Calculated properties

r2SCAN run on tetragonal SrLa3Au4 (No. 123) finished: energy above hull = 55 meV/atom, cohesive energy = 4.24 eV/atom, states at Fermi level = 0.78 per eV per atom, unenhanced Sommerfeld coefficient = 14.72 mJ/(mol K²), density = 9.94 g/cm³, formation energy with spin-orbit coupling = -0.838 eV/atom
r2SCAN run on orthorhombic V6W5Al (No. 71) finished: energy above hull = 38 meV/atom, cohesive energy = 6.07 eV/atom, states at Fermi level = 0.71 per eV per atom, unenhanced Sommerfeld coefficient = 20.2 mJ/(mol K²), density = 12.04 g/cm³, formation energy with spin-orbit coupling = -0.111 eV/atom